DFT results

| Formula | Space group | Functional | Result |
|---|---|---|---|
| Ba7Sb3N2 | I4/mmm | SG4 | cell volume (Z = 2) 810.7 Å³ |
| NbMo2 | P4/nmm | DFT (PBEsol) | cell volume V 96.06 Å³; number of atoms in the cell 6 |
| Y-Ti-Co compound Y2Ti2Co15 | R-3m | DFT (r2SCAN) | unit cell volume (hexagonal axes) 742.7 Å³; number of atoms in the cell 57 |
| YCuIn | P-62m | DFT-LDA | unit-cell volume (Z = 3) 175.8 Å³ |
| omega-molybdenum | - | DFT (PBEsol) | unit cell volume (3 atoms) 46.96 Å³ |
| Ta2Si2N5 | P-6m2 | r2SCAN+rVV10 | unit cell volume 99.81 Å³; number of formula units Z 1 |
| NiAs-type titanium monosulfide | - | DFT-LDA | conventional cell volume (Z = 2) 55.68 Å³ |
| magnesium gold fluoride (MgAu2F8) | I422 | DFT (r2SCAN) | cell volume V 291.5 Å³; number of formula units Z 2; volume per atom 13.25 Å³ |